Calculated properties

r²SCAN with HSE06 band edges predicts that O vacancy in monoclinic Y2O3 (space group C2/m) (site 4i at 0.03 0 0.66, in the growth that favours it most) (remark: further charges may be stable) has a formation energy with Fermi level in mid gap of -1.84 eV.
HSE predicts that monoclinic TlScS₂O₈ (space group #12) has a theoretical band gap of 6.35 eV.
r²SCAN predicts that La2SF4 (space group R-3m) has an elastic constant (C11) of 193 GPa, an elastic constant (C12) of 103 GPa, an elastic constant (C13) of 47.8 GPa, an elastic constant (C33) of 168 GPa, an elastic constant (C44) of 35.7 GPa and an elastic constant (C14) of 5.0 GPa.
r²SCAN+rVV10 predicts that Re (0001)/N-ended Ta₂N (0001) (ε-Fe2N type) has a work of separation of 3.30 J/m², a work of adhesion (at most twice the metal's surface energy) of 3.30 J/m², a contact angle of 88 degrees and a spacing of 1.44 Å.